{"formula": "NiZnGe2O6", "sg": "C2/c", "xc": "r2SCAN+U", "elastic shear modulus [GPa]": 59, "Young's modulus (Y) [GPa]": 153}
{"formula": "ZnVCrO4", "sg": "I41/a", "case": "random alloy", "xc": "r2SCAN+U", "energy of mixing [meV atom⁻¹]": 5.3, "regular solution parameter Ω [eV per shared site]": 0.074, "net spin magnetic moment per atom [μB/atom]": 0.00, "density ρ [g/cm^3]": 5.26, "unit-cell volume increase over the Vegard value [%]": 0.1}
{"formula": "ZnCuAgF6", "sg": "P-31c", "xc": "DFT (r2SCAN)", "density-of-states mass of conduction electrons [m₀]": 15, "effective density of states for electrons at T = 300 K [cm⁻³]": 1.5e+21, "energy separation to the next conduction band of the same spin [eV]": 0.08, "effective hole mass [m₀]": 3.4, "m_h* (DOS) [m₀]": 4.8, "effective density of states in the valence band at 300 K [cm⁻³]": 2.6e+20}
{"formula": "SiNCl", "sg": "Pca2_1", "xc": "DFT (r2SCAN)", "ΔE_f [eV/atom]": -1.37}
{"formula": "CsRbPb2Cl6", "sg": "Pmn21", "xc": "hybrid DFT (HSE06)", "calculated E_gap [eV]": 4.19}
{"formula": "Ga2Al2As3Sb", "sg": "Cmm2", "case": "Ge substituting for As (site 1 of 2), 1 in 12", "xc": "hybrid DFT (HSE06)", "remark": "doubtful", "substitution energy E_sub [eV]": 1.83}
{"formula": "TcAg3Cl7", "sg": "Cm", "xc": "r2SCAN+rVV10", "convex hull distance ΔE_hull [meV atom⁻¹]": 59, "cohesive energy [eV/atom]": 3.11, "density ρ [g/cm^3]": 4.38}
{"formula": "Ag3SbS4", "sg": "I-42m", "xc": "DFT (r2SCAN)", "number of electrons in occupied 4d states per Ag atom": 9.8, "occupied Ag 4d band center relative to the valence band maximum [eV]": -3.13, "number of electrons in occupied 5s states per Sb atom": 1.4, "occupied Sb 5s band center relative to the valence band maximum [eV]": -11.06, "number of electrons in occupied 5p states per Sb atom": 2.4, "number of electrons in occupied 3p states per S atom": 4.8}
{"formula": "PtMnBa2O6", "sg": "P-3m1", "xc": "r2SCAN+U shifted to the HSE06 gap", "direct absorption edge (α = 1 μm⁻¹) [eV]": 3.60, "calculated optical absorption onset relative to E_g [eV]": 0.06, "direct absorption edge (α = 10 μm⁻¹) [eV]": 4.07, "direct absorption coefficient at 589 nm [per μm]": 0.00, "ideal solar cell efficiency for a 0.5 μm thick absorber with direct absorption only [%]": 0.9}
{"formula": "Cu2FeSiS4", "sg": "Pmn21", "xc": "DFT (r2SCAN)", "remark": "without LO-TO splitting", "maximum zone-center phonon frequency (no LO-TO splitting) [cm^-1]": 506}
{"formula": "OsTe2", "sg": "Pnnm", "case": "for T = 300 K", "xc": "DFT (r2SCAN)", "3rd-order/2nd-order force ratio in percent for thermal displacements with classical statistics": 11, "percentage of the inverse lifetime of heat-carrying phonons due to four-phonon collisions": 5, "percent of lattice heat conduction due to interband phonon tunneling": 0.00}
{"formula": "Al3Cu2NiHf3", "sg": "P-62m", "xc": "DFT (r2SCAN)", "ħω_p [eV]": 2.72, "√⟨v_F²⟩ [×10⁵ m/s]": 3.37, "resistivity–mean free path product (ρλ) [×10⁻¹⁶ Ω m²]": 24.3, "minimum plasma frequency [eV]": 1.77, "max. plasma freq. [eV]": 4.00, "product of bulk resistivity and mean free path (ρ_0λ) along the optimal axis [×10⁻¹⁶ Ω m²]": 12.1}
{"formula": "Al3Ga5P2As6", "sg": "Pm", "case": "neutral V_Al defect (site 1 of 3), supercell size: 32 atoms", "xc": "hybrid DFT (HSE06)", "calculated energy gap between occupied and unoccupied states [eV]": 0.000, "maximum spin magnetic moment on a single atom [Bohr magnetons]": 0.303}
{"formula": "RuCa3LiO6", "sg": "R-3c", "case": "for T = 300 K", "xc": "DFT (r2SCAN)", "phonon frequency at 50% of cumulative κ_lat (grain size 100 nm) [cm^-1]": 84, "phonon frequency at 90% of cumulative κ_lat (grain size 100 nm) [cm^-1]": 263}
{"formula": "LuRb3F6", "sg": "C2/c", "case": "non-spin-polarized", "xc": "r2SCAN+rVV10", "ΔE_f [eV/atom]": -3.59}
{"formula": "YAu3Si2", "sg": "C2/m", "xc": "DFT (r2SCAN)", "electric field gradient (EFG) V_zz at yttrium nuclei [×10²¹ V/m²]": 2.16, "electric field gradient asymmetry η at the yttrium nucleus": 0.98}